At the r2SCAN level, LuPb3 (space group I4/mmm) shows a cell volume V (16 atoms) of 451.5 Å³. At the r2SCAN+rVV10 level, SnZnSeTe (space group Pmn2_1) shows a cell volume V of 239.4 Å³ and a number of formula units Z of 2. At the r2SCAN+rVV10 level, Tl3Nd2TbTe6 (space group C2/m) shows a cell volume V (Z = 2) of 847.0 Å³. At the r2SCAN level, Cs6MgSi8 (space group Pa-3) shows a cell volume V (60 atoms) of 2487 Å³. At the PET-OMAD-S (machine-learned potential) level, CuPt-ordered GaP0.5As0.5 (space group R3m) shows a cell volume V (hexagonal axes) of 256.5 Å³ and a number of atoms in the cell of 12. According to HSE06, CaAg6Pb2 (space group P4/mmm) has a cell volume V (9 atoms) of 204.2 Å³. According to SevenNet-l3i5 (machine-learned potential), SnPbC2Si12 (space group R3m) has a cell volume V (hexagonal axes, Z = 3) of 934.5 Å³. According to HSE06, Sr5PbS6 (space group P-31m) has a cell volume V of 332.3 Å³ and a number of formula units Z of 1. According to r2SCAN+U+rVV10, MoI3Cl6 (space group R-3) has a cell volume V (hexagonal axes) of 925.8 Å³, a number of formula units Z of 3 and a volume per atom of 30.86 Å³. According to PBE, rock salt PbTe (space group Fm-3m) has a cell volume V (8 atoms) of 282.3 Å³. According to PBE, LaAlO3 (space group I4/mcm) has a cell volume V (20 atoms) of 222.7 Å³. According to HSE06, CoNiAgCu (space group Pmm2) has a cell volume V (Z = 1) of 54.64 Å³. At the r2SCAN level, Ca2Sc3InO8 (space group Cm) shows a cell volume V of 337.2 Å³ and a number of formula units Z of 2. According to PBEsol, Rh2Sn (space group Pnma) has a cell volume V of 187.1 Å³ and a number of formula units Z of 4. According to PBEsol, CdSnBi2 (space group Pmmn) has a cell volume V (Z = 2) of 227.6 Å³. According to PET-OMAD-S (machine-learned potential), L12 NbIr3 has a cell volume V (4 atoms) of 58.58 Å³. At the r2SCAN level, KBa7MgAl12SbO24 (space group R3m) shows a cell volume V (hexagonal axes) of 2699 Å³ and a number of atoms in the cell of 138. At the PBEsol level, PbCdSe2 (space group R3m) shows a cell volume V (hexagonal axes) of 395.3 Å³ and a number of atoms in the cell of 12. At the HSE06 level, Li4(CN2)F2 (space group Pmna) shows a cell volume V (Z = 2) of 188.5 Å³. At the PBEsol level, Ga2GeN (space group P63/mmc) shows a cell volume V of 110.8 Å³ and a number of formula units Z of 2. According to r2SCAN, CsKNa2TeSe (space group Pm) has a cell volume V (12 atoms) of 416.0 Å³ and a volume per atom of 34.67 Å³. According to PET-OMAD-S+D3(BJ) (machine-learned potential), Te2O3F2 (space group P-1) has a cell volume V (Z = 2) of 187.3 Å³ and a volume per atom of 13.38 Å³. According to HSE06, β-ZrSi has a cell volume V (8 atoms) of 139.6 Å³. According to PBEsol, benitoite-type BaSi4O9 has a cell volume V of 345.0 Å³ and a number of atoms in the cell of 28.